{"compound": "VGe", "space_group": "Pnma", "method": "r²SCAN", "volume of the conventional unit cell (Z = 4) [Å³]": 127.3, "volume per atom [Å³]": 15.91}
{"compound": "CoPtNiAl3", "space_group": "P4mm", "method": "PBEsol", "volume of the conventional unit cell [Å³]": 74.59, "number of formula units Z": 1}